First-principles data

Tl2NpSnS4 (P2/m) by r2SCAN+rVV10 → energy above hull (E_hull) 36 meV per atom, cohesive energy 4.17 eV atom⁻¹, D_calc 6.97 g/cm3, energy of formation including the spin-orbit interaction -0.946 eV atom⁻¹